Calculated properties

[DFT (PBEsol)] HfC in No. 186: unit cell volume (8 atoms) = 113.9 Å³, volume per atom = 14.24 Å³
[r2SCAN meta-GGA] YZnAl in No. 46: unit cell volume = 245.6 Å³, number of atoms in the cell = 12
[PET-OMAD-S (machine-learned potential)] HfZrN2 in No. 123: unit cell volume = 46.26 Å³, number of formula units Z = 1, volume per atom = 11.57 Å³
[DFT (PBEsol)] Fe2PtNi in No. 119: unit cell volume = 97.48 Å³, number of atoms in the cell = 8
[r2SCAN meta-GGA] Ca3PdCu in No. 11: unit cell volume (Z = 2) = 259.5 Å³
[r2SCAN meta-GGA] BiF3 in No. 62: unit cell volume (16 atoms) = 222.7 Å³
[r2SCAN meta-GGA] Na2SrSiS4 in No. 121: unit cell volume = 375.2 Å³, number of formula units Z = 2
[r²SCAN+U] NiMoO3 in P1: unit cell volume (Z = 2) = 108.3 Å³, volume per atom = 10.83 Å³